Computed values

Compound, Symmetry, System, Method, Result
La2Au4ZnGe3, P-4m2, -, r²SCAN, states at Fermi level with spin-orbit coupling 0.36 per eV per atom
Li3Ni3O3F5, Cm, -, r2SCAN+U, formation energy -2.1 eV per atom
Li2Mg2MnFe(PO4)4, No. 1, -, r2SCAN+U, electron density of states mass 15 m_e; effective density of conduction states at 300 K 1.5e+21 per cm³; distance to the next conduction band of its spin 0.51 eV; hole density of states mass 19 m_e; effective density of valence states at 300 K 2.2e+21 per cm³; distance to the next valence band of its spin 0.31 eV
Ca3Ag2In, Cmmm, -, r²SCAN, formation energy -0.4 eV per atom
K2NbRuO6, No. 225, "neutral missing K atom, 30-atom cell", HSE06, density of states within about 0.4 eV of the Fermi level 0.367 states/eV per atom
SrMg2Au(001) surface, No. 63, terminated by Mg over SrAu, r²SCAN, surface energy 0.8 J/m²
Sr2Mg5Au3, No. 36, -, r²SCAN, states at Fermi level with spin-orbit coupling 0.52 per eV per atom
SrZn2N2, P-3m1, -, r²SCAN, rms displacement along one axis at 298 K (Sr) 0.074 Å; rms displacement along one axis at 298 K (Zn) 0.080 Å; rms displacement along one axis at 298 K (N) 0.073 Å